Simulation summary

Cu₄PdNi (space group P4/mmm) / r²SCAN / mean Bader charge (Ni) -0.05 e / mean Bader charge (Pd) -0.29 e / mean Bader charge (Cu) 0.08 e